{"compound": "Ti3CN", "space_group": "R3m", "system": "partner: Mg(0001)", "method": "r2SCAN+rVV10", "Wad on Mg(0001) (r²SCAN+rVV10) [J m-2]": 3.12}